DFT results

According to PBEsol, rhombohedral In3Ga3WO12 (R3, #146) has a unit cell volume (hexagonal axes, 57 atoms) of 643.2 Å³.
According to PBE, FeCoPtNi (R3m) has a unit cell volume (hexagonal axes) of 151.7 Å³ and a number of atoms in the cell of 12.
At the r2SCAN+rVV10 level, orthorhombic InSiAs (Imm2, #44) shows a unit cell volume of 301.2 Å³, a number of formula units Z of 4 and a volume per atom of 25.10 Å³.
According to PBEsol, cubic RhPdAgIn (F-43m, #216) has a unit cell volume (16 atoms) of 254.0 Å³ and a volume per atom of 15.88 Å³.
At the r²SCAN level, hexagonal Ni2Ge (dinickel germanide) (P63/mmc, #194) shows a unit cell volume of 69.00 Å³ and a number of atoms in the cell of 6.
According to SevenNet-l3i5 (machine-learned potential), MgCo4Sn6 (I-42m) has a unit cell volume of 414.1 Å³ and a number of formula units Z of 2.
At the PBE level, titanium dioxide-II (Pbcn, #60) shows a unit cell volume of 126.0 Å³ and a number of atoms in the cell of 12.
According to PET-OMAD-S (machine-learned potential), Na2SrGeS4 (I-42m) has a unit cell volume (16 atoms) of 377.8 Å³.
At the PBEsol level, tetragonal WMoRh2 (I4/mmm, #139) shows a unit cell volume of 114.8 Å³, a number of formula units Z of 2 and a volume per atom of 14.35 Å³.
At the r2SCAN+D3(BJ) level, Cu2GaAl2 (P-3m1) shows a unit cell volume of 71.56 Å³ and a number of formula units Z of 1.
According to r2SCAN+rVV10, Ag2HgBr4 (I-4) has a unit cell volume (Z = 2) of 421.1 Å³.
At the GFN1-xTB (tight binding) level, monoclinic AlGaP2 (Cm, #8) shows a unit cell volume of 526.1 Å³ and a number of formula units Z of 6.